* orthorhombic Nb6Mn5Fe in Immm, no. 71: r2SCAN net moment 0.00 μB/formula unit
* Rb3LiBe4As4 in P-3m1: r2SCAN+rVV10 net moment 0.00 μB/formula unit
* tetragonal Sr2SnRuO6 in P4/mmm, no. 123: LDA net moment 0.00 μB/formula unit
* Sc2NpO6 in P42/mnm: r2SCAN+U net moment 0.00 μB/formula unit